Simulation summary

compound & symmetry & system & theory & remark & result \\
\hline
erbium antimonide (Er$_5$Sb$_3$) & No. 193 & - & r2SCAN+rVV10 & - & density of states at the Fermi level 0.67 per eV per atom \\
lanthanum zirconium tantalum oxide (LaZrTaO$_6$) & No. 163 & on the lattice of LaTiTaO6 & DFT (PBEsol) & - & lowest Γ-point phonon frequency excluding acoustic modes (imaginary reported as negative) 55.91 cm⁻¹; average high-frequency dielectric constant 4.624; isotropically averaged refractive index n(λ → ∞) 2.150; linear birefringence (e-ray index minus o-ray index) -0.140 \\
Ti-Nb-Mo compound TiNb$_4$Mo$_5$ & No. 123 & (110)-oriented surface, 9.0 Å film & BEEF-vdW & - & calculated energy band gap 0.00 eV \\
Pd-Cu compound Pd$_5$Cu$_3$ & No. 123 & +2.25% shear strain between [100] and [001] & MEAM (force field) & - & elastic strain energy 1.677 meV atom⁻¹; stress in shear 1.808 GPa \\
ordered Ba$_{0.8}$Sr$_{0.2}$SnO$_3$ & No. 166 & - & r2SCAN meta-GGA & - & minimum Sn–O interatomic distance 2.05 angstrom; minimum Sr–O interatomic distance 2.87 angstrom; minimum Ba–O interatomic distance 2.89 angstrom \\
Hf3Ru4In & R-3m & - & r2SCAN meta-GGA & - & Fermi-level DOS including spin-orbit effects 0.47 per eV per atom \\
Ta$_6$Sr$_3$Si$_4$O$_{26}$ & No. 189 & tantalum-site titanium ($\mathrm{Ti_{Ta}}$) & r2SCAN with HSE06 band edges & - & full width at half maximum of the emission band at 300 K for electron capture at charge 0 0.78 eV \\
Ca-Zn-Al compound CaZn$_{10}$Al$_2$ & No. 69 & (111)-oriented surface & r2SCAN meta-GGA & on the first side of (111), C next to Zn, O to Al, Ca and Zn & r2SCAN dissociative adsorption energy of CO$_2$ (adjacent fragments) -1.01 eV \\
Mn4GeS8 & R-3m & neutral N interstitial, 26-atom cell & HSE06 hybrid DFT & - & net spin magnetic moment per cell 27.02 Bohr magnetons; highest spin magnetic moment among all atomic sites 4.147 Bohr magnetons \\
Ni3In2S2 & R-3m & - & r2SCAN meta-GGA & - & phonon energy at 50% accumulation of the 77 K electrical resistivity 13 meV \\
H$_4$SnNCl$_3$ & No. 146 & - & r2SCAN+rVV10 & - & atomic volume 19.2 A^3/atom \\
Y-Sc-Pd compound Y$_3$ScPd$_2$ & No. 71 & - & r2SCAN meta-GGA & - & density of states at the Fermi level 1.25 per eV per atom \\
Cu-Ga-Al compound Cu$_5$GaAl$_2$ & No. 139 & - & r2SCAN meta-GGA & - & wavelength of the reflectance dip 480 nm; reflectivity at the dip 58 % \\
cesium indium sulfide (Cs$_4$In$_2$S$_5$) & No. 2 & - & r2SCAN+rVV10 & - & elastic modulus c$_{24}$ -3.5 GPa; elastic modulus c$_{25}$ 0.0 GPa; elastic modulus c$_{26}$ -0.1 GPa; elastic modulus c$_{34}$ 3.9 GPa; elastic modulus c$_{35}$ 0.8 GPa; elastic modulus c$_{36}$ -2.5 GPa \\
AuSeO3 & P-1 & - & r2SCAN+rVV10 & - & enthalpy of formation -0.50 eV per atom \\
Sc$_8$AsP$_5$Te$_2$ & No. 71 & - & SevenNet-l3i5 (machine-learned potential) & - & Hill shear modulus 38.97 GPa; Hill-averaged Young's modulus 101.2 GPa; Poisson's ratio (Voigt–Reuss–Hill average) 0.298; longitudinal sound speed in the polycrystalline material 5.643 km/s; S-wave velocity of the polycrystalline material 3.027 km/s; Debye characteristic temperature from elastic data 367.0 K \\